{"compound": "Imm2 Cu2SnTe3(010)/P-43m Cu3VS4(110) stack", "method": "r2SCAN+rVV10", "shortest distance across the interface [angstrom]": 2.30, "dipole-induced potential shift at the interface [eV]": 0.101}
{"compound": "Pm-3m TbMg(110)/Fm-3m CaF2(110) stack", "method": "r2SCAN+rVV10", "shortest distance across the interface [angstrom]": 2.38, "dipole-induced potential shift at the interface [eV]": 2.89}
{"compound": "P-3m1 Ag2F(10-10)/P42/nmc ZrO2(001) stack", "method": "r2SCAN+rVV10", "shortest distance across the interface [angstrom]": 2.16, "dipole-induced potential shift at the interface [eV]": -0.92}
{"compound": "Pbcn Rh2S3(100)/Fd-3m ZnCr2O4(100) stack", "method": "r2SCAN+rVV10", "shortest distance across the interface [angstrom]": 2.07, "dipole-induced potential shift at the interface [eV]": -0.683}
{"compound": "Fm-3m Ir(100)/Pm-3m BaSnO3(100) stack", "method": "r2SCAN+rVV10", "shortest distance across the interface [angstrom]": 2.24, "dipole-induced potential shift at the interface [eV]": 2.06}
{"compound": "P63/mmc Mg(0001) on I-42d AgInS2(101), fit 4", "method": "r2SCAN+rVV10", "shortest distance across the interface [angstrom]": 2.48, "dipole-induced potential shift at the interface [eV]": -0.933}
{"compound": "Cmcm YGe3(010)/R-3 BiI3(01-12) stack", "method": "r2SCAN+rVV10", "shortest distance across the interface [angstrom]": 3.08}
{"compound": "P21/m Ta2Se3(10-1) on Pca21 HfO2(100), fit 2", "method": "r2SCAN+rVV10", "shortest distance across the interface [angstrom]": 2.95, "dipole-induced potential shift at the interface [eV]": -0.298}
{"compound": "R-3c Al2O3(01-12)/P3121 GeO2(10-11) stack", "method": "r2SCAN+rVV10", "shortest distance across the interface [angstrom]": 1.77}
{"compound": "Fm-3m LaS(100)/Pn-3m Cu2O(110) stack", "method": "r2SCAN+rVV10", "shortest distance across the interface [angstrom]": 2.22}
{"compound": "P-6m2 WC(10-10)/Fm-3m LaP(100) stack", "method": "r2SCAN+rVV10", "shortest distance across the interface [angstrom]": 1.89, "dipole-induced potential shift at the interface [eV]": 2.08}
{"compound": "Pm-3n W(110)/P-4m2 CdZnTe2(112) [zincblende (110)] stack", "method": "r2SCAN+rVV10", "shortest distance across the interface [angstrom]": 2.65, "dipole-induced potential shift at the interface [eV]": 0.256}
{"compound": "Im-3m Nb(100)/I41md NbP(001) stack", "method": "r2SCAN+rVV10", "shortest distance across the interface [angstrom]": 2.67}
{"compound": "I41md NbAs(001)/P63/mmc Co(10-10) stack", "method": "r2SCAN+rVV10", "shortest distance across the interface [angstrom]": 2.45}
{"compound": "Fm-3m Cu(110)/Cmc21 Ag2GeS3(100) stack", "method": "r2SCAN+rVV10", "shortest distance across the interface [angstrom]": 2.30, "dipole-induced potential shift at the interface [eV]": -0.61}
{"compound": "Fm-3m Au(110) on F-43m ZnSe(110)", "method": "r2SCAN+rVV10", "shortest distance across the interface [angstrom]": 2.55, "dipole-induced potential shift at the interface [eV]": 0.0643}
{"compound": "P63/mmc VP(10-10) on Fd-3m Si(100)", "method": "r2SCAN+rVV10", "shortest distance across the interface [angstrom]": 2.22, "dipole-induced potential shift at the interface [eV]": 0.102}
{"compound": "R-3c TeO3(01-12)/P3221 SiO2(10-10) stack", "method": "r2SCAN+rVV10", "shortest distance across the interface [angstrom]": 1.63}
{"compound": "P21/m ZrTe3(10-1)/F-43m GaN(110) stack", "method": "r2SCAN+rVV10", "shortest distance across the interface [angstrom]": 2.15, "dipole-induced potential shift at the interface [eV]": -0.264}
{"compound": "I41/amd Sn(110)/C2/c Li3TaO4(010) stack", "method": "r2SCAN+rVV10", "shortest distance across the interface [angstrom]": 2.33, "dipole-induced potential shift at the interface [eV]": 0.99}
{"compound": "I4/m Hf5Te4(110)/P63mc ZnO(11-20) stack", "method": "r2SCAN+rVV10", "shortest distance across the interface [angstrom]": 1.95, "dipole-induced potential shift at the interface [eV]": -0.98}
{"compound": "I-42d SiO2(100)/R-3 CaMgC2O6(10-14) stack", "method": "r2SCAN+rVV10", "shortest distance across the interface [angstrom]": 1.69}
{"compound": "P4/mbm Hf3Si2(111) on Ia-3 La2O3(110)", "method": "r2SCAN+rVV10", "shortest distance across the interface [angstrom]": 1.98, "dipole-induced potential shift at the interface [eV]": 2.64}
{"compound": "I4/mmm WSi2(110)/Imma MgB7(001) stack", "method": "r2SCAN+rVV10", "shortest distance across the interface [angstrom]": 2.04, "dipole-induced potential shift at the interface [eV]": 0.35}
{"compound": "Fm-3m Al(100)/Pnma YF3(010) stack", "method": "r2SCAN+rVV10", "shortest distance across the interface [angstrom]": 2.00, "dipole-induced potential shift at the interface [eV]": 0.88}
{"compound": "C2/m Ni3Sn4(100)/P63mc GaN(10-10) stack", "method": "r2SCAN+rVV10", "shortest distance across the interface [angstrom]": 1.90}
{"compound": "P63/mmc C(0001)/R-3m CuGaO2(01-12) stack", "method": "r2SCAN+rVV10", "shortest distance across the interface [angstrom]": 2.98, "dipole-induced potential shift at the interface [eV]": -0.32}
{"compound": "Pm-3m TmMg(100)/Fm-3m Au(100) stack, fit 3", "method": "r2SCAN+rVV10", "shortest distance across the interface [angstrom]": 2.64}
{"compound": "I41md NbP(001)/F-43m GaAs(110) stack", "method": "r2SCAN+rVV10", "shortest distance across the interface [angstrom]": 2.59}
{"compound": "P41212 SiO2(101)/R-3 MgTiO3(01-12) stack, fit 3", "method": "r2SCAN+rVV10", "shortest distance across the interface [angstrom]": 1.62}
{"compound": "P63/mmc C(0001) on R-3 MgPdF6(21-3-2), fit 2", "method": "r2SCAN+rVV10", "shortest distance across the interface [angstrom]": 2.66, "dipole-induced potential shift at the interface [eV]": -3.45}
{"compound": "R-3m Bi(0001)/Fm-3m CaF2(111) stack", "method": "r2SCAN+rVV10", "shortest distance across the interface [angstrom]": 3.20, "dipole-induced potential shift at the interface [eV]": 0.157}